Simulation summary

Formula; Space group; Theory; Remark; κel at 300 K from the Wiedemann–Franz relation [W m⁻¹ K⁻¹]; B/G ratio; Longitudinal speed of sound [km/s]; Shear wave velocity [km/s]; Mean sound velocity vm [km/s]; ΘD [K]; Amorphous limit of the lattice thermal conductivity [W m⁻¹ K⁻¹]
CoNiSi4; No. 123; DFT-r2SCAN; metallic, and in good metals electrons carry most of the heat; 120; 2.15; 7.79; 4.17; 4.66; 596; 1.7
TiNbB2; No. 38; DFT-r2SCAN; metallic, and in good metals electrons carry most of the heat; 54; 1.23; 9.11; 5.69; 6.27; 839; 2.3
NiSi2P3; No. 44; DFT-r2SCAN; metallic, and in good metals electrons carry most of the heat; 21; 1.86; 7.69; 4.31; 4.79; 554; 1.4
Nb3Au2; No. 139; DFT-r2SCAN; metallic, and in good metals electrons carry most of the heat; 26; 3.07; 4.61; 2.20; 2.47; 282; 0.74